DFT results

vanadium pentoxide (space group No. 2) by PET-OMAD-S+D3(BJ) (machine-learned potential) → conventional cell volume 173.2 Å³, number of atoms in the cell 14
Sn2Sb3As3 (space group Fmm2) by r2SCAN+SOC → volume of the unit cell 859.9 Å³, number of formula units Z 4
KZrVF₇ (space group No. 52) by r2SCAN+U → unit cell volume 561.6 Å³, number of formula units Z 4
Fr₂MoOBr₅ (space group No. 107) by DFT-HSE06 → conventional cell volume 679.0 Å³, number of atoms in the cell 18, volume per atom 37.72 Å³
Cs2KRbIn4O4 (space group P1) by DFT-PBEsol → unit-cell volume 304.2 Å³, number of atoms in the cell 12
CrB-type nickel monoboride by MACE-MPA-0 (machine-learned potential) → cell volume (Z = 4) 63.52 Å³, volume per atom 7.940 Å³
CdZnSn₂O₆ (space group No. 146) by SevenNet-0 (machine-learned potential) → unit-cell volume (hexagonal axes) 381.7 Å³, number of atoms in the cell 30
YAg₄Zn₂ (space group No. 139) by DFT (LDA) → volume of the conventional unit cell 239.4 Å³, number of formula units Z 2
Li₃Au₂₈Zn₁₈In₇ (space group No. 146) by DFT-r2SCAN → volume of the conventional unit cell (hexagonal axes, Z = 3) 2841 Å³, volume per atom 16.91 Å³
TaMoIrRh (space group No. 47) by PET-OMat-S (machine-learned potential) → cell volume 61.65 Å³, number of formula units Z 1
Cu₂Cr₃TiSe₈ (space group No. 166) by DFT-r2SCAN → volume of the conventional unit cell (hexagonal axes) 850.1 Å³, number of formula units Z 3, volume per atom 20.24 Å³
LaFeAl₂O₆ (space group No. 123) by DFT-r2SCAN (remark: not the ground state) → volume of the conventional unit cell 101.1 Å³, number of atoms in the cell 10
Sr4Ga3 (space group P-3) by DFT-r2SCAN → unit-cell volume (21 atoms) 714.2 Å³
β1-Cu₃Al by optPBE-vdW → unit-cell volume (16 atoms) 203.6 Å³
molybdenum (space group No. 194) by DFT-PBEsol → conventional cell volume (2 atoms) 31.14 Å³, volume per atom 15.57 Å³
IrPtAg (space group No. 129) by DFT-r2SCAN → volume of the unit cell (Z = 2) 92.70 Å³
ferroelectric sodium nitrite by DFT-r2SCAN → conventional cell volume 102.4 Å³, number of atoms in the cell 8
Ni₃Mo₇O₂₀ (space group No. 65) by r2SCAN+U → cell volume V 661.8 Å³, number of atoms in the cell 60, volume per atom 11.03 Å³
MgCoP2O7 (space group P21/c) by r2SCAN+U → unit-cell volume 484.0 Å³, number of atoms in the cell 44
LaYMn₄Si₄ (space group No. 123) by DFT-r2SCAN → volume of the unit cell 176.9 Å³, number of formula units Z 1, volume per atom 17.69 Å³
V₂NbCo₃ (space group No. 123) by SevenNet-0 (machine-learned potential) (remark: doubtful: it relaxed to a cell whose proportions differ from the given one's by over 8%) → conventional cell volume (Z = 1) 75.21 Å³, volume per atom 12.53 Å³
cubic perovskite cesium calcium chloride by DFT-PBEsol → cell volume V (Z = 1) 153.4 Å³
MgIrZn₂ (space group No. 139) by DFT-r2SCAN → unit cell volume 114.3 Å³, number of formula units Z 2
Fe₆Pd₁₂Pt (space group No. 148) by DFT-r2SCAN → cell volume V (hexagonal axes) 813.4 Å³, number of atoms in the cell 57, volume per atom 14.27 Å³